Simulation summary

LaHfSi4C2N5 (Cmc21) / r2SCAN / cell volume (52 atoms) 601.1 Å³ / volume per atom 11.56 Å³
Cd3HgSe4 (P-43m) / PBEsol / volume of the conventional unit cell 226.1 Å³ / number of formula units Z 1
CuH (P63mc) / PBEsol+D3(BJ) / unit cell volume (Z = 2) 29.69 Å³
La2MgIn2 (P4/mbm) / r2SCAN / volume of the unit cell (10 atoms) 308.9 Å³
B2 KCl (Pm-3m) / r2SCAN / unit cell volume (Z = 1) 53.56 Å³ / volume per atom 26.78 Å³
LuCd4O(BO3)3 (Cm) / r2SCAN / cell volume 422.6 Å³ / number of formula units Z 2
Ga2AlAs3 (I-4m2) / PBEsol+D3(BJ) / unit-cell volume 268.6 Å³ / number of atoms in the cell 12
IrTe2 (P-3m1) / r²SCAN+rVV10 / cell volume (3 atoms) 73.20 Å³ / volume per atom 24.40 Å³
NaAgIn2Se3Te (P1) / HSE06 / volume of the unit cell (8 atoms) 247.8 Å³
Cd2Ga2O5 (P-3m1) / rev-vdW-DF2 / cell volume (9 atoms) 106.8 Å³
RbPrBeF6 (P21/m) / r2SCAN / unit cell volume 269.1 Å³ / number of formula units Z 2
Sc2Hf2B7H (R-3m) / r2SCAN / volume of the unit cell (hexagonal axes, 72 atoms) 704.9 Å³
TiNb5Co6 (Immm) / PBEsol / unit cell volume (Z = 2) 321.7 Å³
Ba4Pd5Zn3 (Amm2) / r2SCAN / unit cell volume (Z = 2) 545.0 Å³ / volume per atom 22.71 Å³
Ag8Cu (C2/m) / EAM (force field) / unit cell volume (18 atoms) 297.8 Å³
Li2Mg5Ge2Te8 (P-3m1) / r²SCAN+rVV10 / unit cell volume (Z = 1) 435.4 Å³ / volume per atom 25.61 Å³